DFT results

r2SCAN+U run on rhombohedral Fe3VO7 (space group R3, #146) finished: formation energy = -1.9 eV/atom
BEEF-vdW run on tetragonal Li2BaGeO4 (space group I-42m, #121) finished: calculated lowest direct band-gap energy E_dir = 4.232 eV
rMGGAC run on tetragonal MoPd2 (space group I4/mmm, #139) finished: DOS near EF (about ±0.4 eV) = 0.709 states/eV per atom
r2SCAN+rVV10 with HSE06 band edges run on P6/mmm AlB2(10-12) on Pm-3m BaSnO3(100) (remark: this method failed a lab check: a barrier's change between two metals on one substrate) finished: ΦBn = -0.358 eV, ΦBp = 2.94 eV
r2SCAN+rVV10 run on BaMg2Sb2(0001) [P-3m1] on top of Bi2OS2(001) [P4/nmm] finished: work of separation = 0.67 J/m², minimum distance across the interface d_min = 2.58 Å
r2SCAN run on Sr3Ti2O5F4 (space group I4/mmm) finished: Tr(ε∞)/3 = 4.15
r2SCAN+rVV10 with HSE06 band edges run on PrCuS2(001) [P21/c]/CuAlS2(101) [I-42d] interface (remark: 4f levels left out) finished: VBO (PrCuS2 − CuAlS2) = 0.236 eV, CBO (PrCuS2 − CuAlS2) = -0.842 eV
r2SCAN+rVV10 run on amorphous Si0.53Al0.47O1.586N0.119 (remark: a learned potential made the glass) finished: gravimetric density = 2.673 g/cc, elastic modulus (E) = 108 GPa, average cation CN = 4.16, average bond distance = 1.715 Å, energy of formation = -2.89 eV/atom
r2SCAN run on hexagonal Hf4SiC2Sb (space group P-6m2, #187) finished: ε1 at 633 nm = -0.81, absorptive part ε2 of the complex permittivity for 633 nm light = 17
r2SCAN run on Sc3Pd2CuIn3 (space group P-62m) finished: unscreened Drude plasma energy = 3.43 eV, lowest of the three principal unscreened plasma energies = 2.31 eV, lowest-energy plasmon = 12.02 eV, −ε′/ε″ (633 nm) = 0.14, percentage of solar radiation absorbed by an opaque slab = 42 %, visible light transmittance of a 10 nm film = 25 %
r2SCAN+D3(BJ) run on 2Ha-tantalum(IV) selenide, uniaxial [1-100] strain of +1.6% finished: lowest Γ-point phonon frequency excluding acoustic modes (imaginary reported as negative) = 16.78 cm-1
r2SCAN run on Mn2Pd4Cu3 (space group C2/m) finished: formation energy = -0.3 eV/atom
r2SCAN run on orthorhombic SnHg2STe2 (space group Imm2, #44) finished: DOS near EF (about ±0.2 eV) = 0.287 states/eV per atom
r2SCAN+U run on triclinic YAg2CuF8 (space group P-1, #2) finished: average Bader charge of Ag = 1.07 e, average Bader charge of Y = 2.42 e, average Bader charge of Cu = 1.41 e, average Bader charge of F = -0.75 e
r2SCAN run on triclinic K2Na2P4O12·2H2O (space group P-1, #2) finished: convex hull distance ΔE_hull = 21 meV atom⁻¹, E_coh per atom = 4.67 eV/atom, volumetric mass density = 2.37 g/cc
r2SCAN run on HfZr2Fe (space group C2/m) finished: minimum zirconium–iron bond distance d_min = 2.60 Å, minimum hafnium–iron bond distance d_min = 2.66 Å